Nb4MnC2 (Cmcm) / r2SCAN / net magnetic moment 0.00 μB/formula unit